Computed values

## Cu2CTe3 [C2/m]
r²SCAN+rVV10 results
net magnetisation: 0.00 μB per formula unit

## RuCo2NiAl4 [P4/mmm]
PBEsol results
net magnetisation: 0.06 μB per formula unit

## CoNiCu [Imm2]
PBEsol results
remark: another spin order may be lower
net magnetisation: 2.26 μB per formula unit

## Pd2Pt2Ni7 [C2/m]
r2SCAN results
remark: another spin order may be lower
net magnetisation: 7.05 μB per formula unit